DFT results

Ba2CaMgAl2F14 (C2/c), electrons by r2SCAN+SOC → absolute Seebeck coefficient S(T = 900 K) at doping level N = 1e+18 cm⁻³ -552 μV/K, absolute Seebeck coefficient S(T = 900 K) at doping level N = 1e+19 cm⁻³ -355 μV/K, absolute Seebeck coefficient S(T = 900 K) at doping level N = 1e+20 cm⁻³ -169 μV/K
L12 Ga$_{3}$Lu by DFT (r2SCAN) → Lu 5d contribution to N(E$_{F}$) in states per eV per Lu atom 0.44, Lu 4f contribution to N(E$_{F}$) in states per eV per Lu atom 0.008, Ga 4s contribution to N(E$_{F}$) in states per eV per Ga atom 0.13, Ga 4p contribution to N(E$_{F}$) in states per eV per Ga atom 0.25
Ca4RuZn (C2/c) by DFT (r2SCAN) → Ca 3d contribution to N(E$_{F}$) in states per eV per Ca atom 0.45, Ru 4d contribution to N(E$_{F}$) in states per eV per Ru atom 0.76, Zn 3d contribution to N(E$_{F}$) in states per eV per Zn atom 0.004
Pd$_{2}$CoTe$_{6}$ (C2/m) by r2SCAN+rVV10 → magnitude of C$_{Q}$(Pd) 36.5 MHz, Pd NQR frequency ν$_{NQR}$ (highest line) 10.8 MHz
InS (R$\bar{3}$m), sheet, 2-layer stack by r2SCAN+D3(BJ) → energy of cleavage 0.27 J/m^2
C$_{4}$H$_{2}$KN$_{3}$O (P2$_{1}$/c) by r2SCAN+rVV10 → elastic shear modulus 6.5 GPa, E 17.6 GPa, Poisson's ratio ν 0.36, crystal density 1.68 g/cm3, modulus of hydrostatic compression 19.7 GPa, A^U 4.7
Ca$_{2}$BiO$_{6}$As (Cmc2$_{1}$), point defect Sn$_\text{Bi}$, defect formation energy minimized over growth conditions by r2SCAN with HSE06 band edges → defect formation energy at the valence band maximum (q = +1) -0.49 eV, defect formation energy at the valence band maximum (q = 0) 1.54 eV, defect formation energy at the valence band maximum (q = -1) 3.93 eV
ScBi$_{3}$Ba$_{4}$O$_{12}$ (Im$\bar{3}$m) by DFT (r2SCAN) → EFG tensor eigenvalue V$_{zz}$ for Ba -3.96 ×10²¹ V/m², asymmetry parameter of the electric field gradient at Ba 0.00, magnitude of C$_{Q}$(Ba) 22.6 MHz, Ba NQR frequency ν$_{NQR}$ (highest line) 11.3 MHz, EFG tensor eigenvalue V$_{zz}$ for Bi -13.3 ×10²¹ V/m², asymmetry parameter of the electric field gradient at Bi 0.00
Ba2Si3O8 (P21/c) by DFT (r2SCAN) → electron Fröhlich parameter α$_{e}$ 3.29, polaron binding energy E$_{pol}$ (electron) 155 meV, e⁻ polaron eff. mass 0.96 m₀, averaged LO-phonon energy E$_{LO}$ 45 meV
Sc$_{3}$AsTe$_{2}$ (R$\bar{3}$m) by DFT-PBEsol → bulk modulus 78 GPa
NiZn$_{2}$PoO$_{6}$ (C2/c) by r2SCAN+U → theoretical bandgap 0.00 eV
SrAu2O2 (I41/amd) by BEEF-vdW → formation energy -1.18 eV/atom
6H-perovskite Ir$_{2}$YBa$_{3}$O$_{9}$(10$\bar{1}$0) surface, top layer a half layer of Ba$_{2}$Y$_{2}$, then O by DFT (r2SCAN) → surface energy per unit area 1.29 J/m^2
ZnN$_{2}$O$_{6}$ (R3) by r2SCAN+rVV10 → elastic shear modulus 20.3 GPa, E 52.2 GPa, Poisson's ratio ν 0.28, crystal density 3.31 g/cm3, modulus of hydrostatic compression 35.6 GPa, A^U 5.5
Cu2Hg0.75Mn0.25SiSe4 (Pmn21), random alloy by DFT (r2SCAN) → formation energy -0.39 eV/atom
bcc Na (100) on orthorhombic SrCaSi (001), lattice match 3 by r2SCAN+rVV10 (remark: this method failed a lab check: work of separation) → work of separation per unit area 0.625 J/m^2
Al$_{5}$ZnV$_{6}$ (Immm) by DFT (r2SCAN) (remark: metallic, and in good metals electrons carry most of the heat) → Pugh ratio (K/G) 1.42, v$_{l}$ 6.86 km s⁻¹, sound velocity v$_{T}$ (shear mode) 4.14 km s⁻¹, mean sound speed 4.57 km s⁻¹, Debye temperature T$_{D}$ 558 K, minimal lattice thermal conductivity (k$_{min}$) 1.4 W m⁻¹ K⁻¹
Sn$_{6}$Co$_{4}$Ba (I$\bar{4}$2m) by DFT (r2SCAN) → Ba 5p orbital occupancy per atom 5.9, Ba 5p-band center vs. E$_{F}$ (occupied states) -13.55 eV, Co 3d orbital occupancy per atom 8.0, Co 3d-band center vs. E$_{F}$ (occupied states) -1.74 eV, Sn 5s orbital occupancy per atom 1.5, Sn 5s-band center vs. E$_{F}$ (occupied states) -7.64 eV
NaLa2AlS5 (Cmc21) by hybrid DFT (HSE06) → theoretical minimum direct band gap 2.31 eV, theoretical band gap with SOC 2.19 eV
CoPrSi(001) surface (P4/nmm) by DFT (r2SCAN) → surface energy per unit area 0.46 J/m^2
CoB (Cmcm), under +2.25% shear between [010] and [100] by hybrid DFT (HSE06) → electronic density of states near the Fermi level (within about 0.2 eV) 0.178 states/eV per atom, mean carrier speed at the Fermi energy 4.635 10⁵ m/s, E$_{strain}$ 2.172 meV/atom, shear stress τ 4.112 GPa
HfMoSi (Ima2) by DFT-PBEsol (remark: without LO-TO splitting) → ω$_{max}$(Γ) 412 cm-1
MAB phase AlMn$_{2}$B$_{2}$, Al 2p core level, reference: aluminium, in space group 225 by DFT (r2SCAN) → Fermi-referenced E$_{B}$ 72.42 eV, core-level binding energy shift -0.28 eV, initial-state shift -0.71 eV, screening contribution to the core-level shift 0.43 eV
GaAs, under +4.5% shear between [001] and [110] by r2SCAN+SOC → E$_{strain}$ 8.664 meV/atom, shear stress τ 2.710 GPa
CuPbTlBr$_{4}$ (P2$_{1}$/m) by r2SCAN+rVV10 → Tl 6s orbital occupancy per atom 2.0, occupied Tl 6s band center relative to the valence band maximum -4.69 eV, Tl 6p orbital occupancy per atom 0.8, Pb 6s orbital occupancy per atom 2.0, occupied Pb 6s band center relative to the valence band maximum -7.79 eV, Pb 6p orbital occupancy per atom 1.4
NH$_{4}$MnAs$_{3}$S$_{6}$ (R3) by DFT (r2SCAN) → ⟨V$_{Bader}$⟩(N) 16.9 Å3, ⟨V$_{Bader}$⟩(H) 3.2 Å3, ⟨V$_{Bader}$⟩(Mn) 12.0 Å3, ⟨V$_{Bader}$⟩(As) 20.5 Å3, ⟨V$_{Bader}$⟩(S) 28.7 Å3
Pd6AuZn3 (P21/m) by DFT (r2SCAN) → Pd 4d orbital occupancy per atom 9.5, Pd 4d-band center vs. E$_{F}$ (occupied states) -2.62 eV, Au 5d orbital occupancy per atom 9.7, Au 5d-band center vs. E$_{F}$ (occupied states) -3.98 eV, Zn 3d orbital occupancy per atom 10, Zn 3d-band center vs. E$_{F}$ (occupied states) -7.13 eV
PdFeNi$_{2}$O$_{6}$ (R3) by r2SCAN+U → cell volume per atom 10.0 A^3/atom
HfO$_{2}$ (Pbcn) by hybrid DFT (HSE06) → theoretical minimum direct band gap 6.47 eV, theoretical band gap with SOC 6.41 eV, theoretical direct band gap with SOC 6.45 eV [expt.: HfO2 (phase not stated): smallest direct gap 5.9 eV, band gap 5.8 eV]
Re$_{4}$V$_{5}$ (I4/mmm) by DFT (r2SCAN) → EFG tensor eigenvalue V$_{zz}$ for Re -4.38 ×10²¹ V/m², asymmetry parameter of the electric field gradient at Re 0.07, magnitude of C$_{Q}$(Re) 206 MHz, Re NQR frequency ν$_{NQR}$ (highest line) 61.6 MHz
Rb3Na(TeO3)2 (P-3m1) by DFT (r2SCAN) → E_above_hull 18 meV/atom, atomisation energy per atom 3.67 eV/atom, crystal density 4.19 g/cm3, formation energy per atom including spin-orbit coupling -1.589 eV/atom
α-Bi$_{2}$Ti$_{4}$O$_{11}$ (100) on tetragonal Sr$_{2}$TiO$_{4}$ (001) by r2SCAN+rVV10 → work of separation per unit area 0.72 J/m^2, shortest film–substrate distance 2.11 Å, interface dipole potential 1.30 eV